Calculated properties

[r2SCAN] TiO2 in P6222: cell volume = 177.2 Å³, number of formula units Z = 3
[r2SCAN] Al2Li2SiS6 in Fdd2: cell volume (Z = 8) = 1874 Å³
[BLYP] Heusler SnHfRu2: cell volume (Z = 4) = 279.8 Å³
[r2SCAN+U] Co7CO24P6 in P-1: cell volume = 837.5 Å³, number of atoms in the cell = 76
[PET-OMAD-S (machine-learned potential)] Sc2Se in I4/mmm: cell volume = 225.5 Å³, number of formula units Z = 4
[PET-OMAD-S+D3(BJ) (machine-learned potential)] MgSe in Cm: cell volume = 303.3 Å³, number of atoms in the cell = 12
[r2SCAN] Pd3Te8 in R-3: cell volume (hexagonal axes) = 843.9 Å³, number of atoms in the cell = 33
[r2SCAN] Bi3LaS6 in P21/m: cell volume = 531.6 Å³, number of atoms in the cell = 20